DFT results

Crystal, Space group, Theory, Result
BaScZn₂, "P4/mmm, tetragonal", r²SCAN, reflectance (450 nm) 49 %; reflectance (550 nm) 56 %; reflectance (633 nm) 53 %; reflectance (650 nm) 54 %
Fe₄Pd₅, "I4/mmm, tetragonal", PBEsol+SOC, "density of states within about 0.2 eV of the Fermi level 1.023 states/eV per atom; largest spin moment on one atom 2.877 μB; largest orbital moment on one atom, in size 0.060 μB"